VO(OH)2 (C2/c)
functional: r2SCAN+U+rVV10
volume per atom: 8.3 Å^3/atom

SrBiAsO6 (P312), -2.4% biaxial strain in the (0001) plane
functional: r2SCAN
volume per atom: 13.9 Å^3/atom